DFT results

## hexagonal CuS
PET-OMat (a learned potential that was trained on PBE), at its own relaxed structure and not DFT's results
formation enthalpy: -0.18 eV per atom
observed: formation enthalpy -53 kJ/mol, or -0.275 eV/atom (hexagonal)

## Ba3InSe4Cl (I4/mcm)
r²SCAN+rVV10 results
E_above_hull: 0.0 meV atom⁻¹
energy of cohesion: 4.45 eV per atom
mass density: 5.30 g/cm3

## La₂CaSe₄ (#122)
r²SCAN+rVV10 results
E_above_hull: 6 meV atom⁻¹
energy of cohesion: 5.41 eV per atom
mass density: 5.75 g/cm3

## Lu₀.₆₂₅Bi₀.₃₇₅VO₄ (#141), random mixed crystal
r²SCAN results
average volume per atom: 13.3 Å3/atom

## SnGa₄Mg₅ (#123)
r²SCAN results
CIE L*: 88
CIE a*: 10
color parameter b*: -4
C*ab: 11

## CrB-type ScSi, at 5 GPa
HSEsol results
theoretical Eg: 0.00 eV
observed: ScSi (Cmcm) at ambient pressure: band gap 0 eV (metallic, no gap)

## UCsO₃Cl (#11)
r²SCAN results
Cs 5p PDOS per atom integrated over occupied states: 6.0
cesium 5p band centre (filled states only, valence band top at zero): -6.57 eV
U 6d PDOS per atom integrated over occupied states: 1.7
uranium 6d band centre (filled states only, valence band top at zero): -3.37 eV
U 5f PDOS per atom integrated over occupied states: 2.6
uranium 5f band centre (filled states only, valence band top at zero): -1.99 eV

## Ag2MgSiS4 (I-42m)
r²SCAN+rVV10 results
mass density: 3.85 g/cm3
energy relative to the most stable decomposition products: 42 meV atom⁻¹
energy of cohesion: 3.91 eV per atom

## Ba₄As₂HBr (#166), +3% biaxial strain in the (0001) plane, other dimensions held
HSE06 results
theoretical Eg: 2.07 eV

## SnCuYSe₂S (#9), +2.4% biaxial strain in the (100) plane, other dimensions held
B3LYP results
theoretical Eg: 2.44 eV

## GaAlO₃ (#15)
r²SCAN results
mh* (harmonic average over directions): 2.008 m_0

## MgCdSe2 (P3m1), Se on Cd's site, in the growth that favours it most
r²SCAN+rVV10 with HSE06 band edges results
remark: further charges may be stable
formation energy with the Fermi level at midgap: 1.75 eV

## EuIrSi3 (I4mm)
r²SCAN results
elastic modulus c11: 200 GPa
elastic modulus c12: 66.1 GPa
elastic modulus c13: 84.9 GPa
elastic modulus c33: 232 GPa
elastic modulus c44: 68.2 GPa
elastic modulus c66: 59.2 GPa

## Cs3Fe2Br8 (C2/m)
r²SCAN+U+rVV10 results
average volume per atom: 37.1 Å3/atom

## Ru₂V₃Nb (#65)
r²SCAN results
Bader volume averaged over Nb sites: 15.6 Å^3
Bader volume averaged over V sites: 10.3 Å^3
Bader volume averaged over Ru sites: 18.6 Å^3

## CoV2O4 (I41/amd), u: 7.8, double counting: fixed, bands: pbesol, kelvin: 600
PBEsol+DMFT at 600 K with U = 7.8 eV and a fixed double counting results
magnetic-ion share of the DMFT DOS at the gap edge where that share is smaller (0 if gapless or if a wide band sets the gap): 82 %

## Cs3HBr2 (P-3m1)
r²SCAN+rVV10 results
conduction-band effective mass: 0.51 m_0

## In₂Zn₄O₇ (#194)
r²SCAN results
O 2p PDOS per atom integrated over occupied states: 5.2
oxygen 2p band centre (filled states only, valence band top at zero): -2.62 eV

## ZnHgSeS (#160)
r²SCAN+rVV10 results
E_above_hull: 84 meV atom⁻¹
energy of cohesion: 2.58 eV per atom
mass density: 6.55 g/cm3
ΔHf (incl. SOC): -0.536 eV per atom

## BiSb₃Te₆ (#166), (0001) surface
r²SCAN+rVV10 results
VBM depth below vacuum: 5.27 eV

## Co₂CsP₂ (#139)
HSE06 results
DOS near EF (about ±0.2 eV): 0.189 states/eV per atom

## L21 MnCo₂Si
MS2 results
site-resolved spin magnetic moment of Co: 1.09 μ_B
site-resolved spin magnetic moment of Mn: 2.89 μ_B
observed: ordered moment 0.75 μB (Heusler, for Co), ordered moment 3.6 μB (L21, for Mn)

## Co₄CrHf₅ (#123)
r²SCAN results
DOS near EF (about ±0.2 eV): 0.635 states/eV per atom
DOS spin polarization near EF: -5.28 %
largest on-site spin moment: 2.151 μ_B

## MoSc₂CaO₆ (#1)
r²SCAN+U results
constant-volume specific heat capacity at 298 K: 0.599 kJ/(kg K)

## Mn₅Ba₄Rb₂TeO₁₈ (#166)
r²SCAN+U results
mass density: 5.86 g/cm3
energy relative to the most stable decomposition products: 38 meV atom⁻¹

## V₂YLaO₈ (#119)
r²SCAN results
theoretical volume deformation potential of the minimum direct band gap: -0.87 eV
bulk modulus: 122 GPa

## Ti4InGeC2 (P-6m2), (11-20) surface, 4.6 Å film
r²SCAN+SOC results
work function φ: 3.59 eV

## I41/amd Mo2N(001) on P42/mnm GeO2(100)
r²SCAN+rVV10 results
remark: this method failed a lab check: work of separation
interfacial work of separation: 2.24 J m⁻²

## Li2Mg2P3O9N (P213), S on O's site, site 12b at 0.01 0.89 0.21
r²SCAN with HSE06 band edges results
remark: further charges may be stable
trap level Et − Ev (1+/0): 1.64 eV
trap depth Ec − Et (1+/0): 5.82 eV

## K₅ClI₄ (#71)
PBEsol results
mh* (harmonic average over directions): 1.143 m_0
GH: 6.69 GPa
Young's modulus (Voigt–Reuss–Hill average): 17.10 GPa
Poisson's ratio νH in the Hill approximation: 0.278
aggregate compressional wave velocity VP: 2.679 km s⁻¹

## fergusonite NbYO₄ (#15)
r²SCAN results
EST (electron): 0.65 eV
depth of the electron polaron state below the conduction band minimum: 1.56 eV
energy level below the CBM of an electron self-trapped on Nb: 1.56 eV

## SnBiLaO₆ (#33)
r²SCAN+rVV10 results
formation enthalpy: -2.13 eV per atom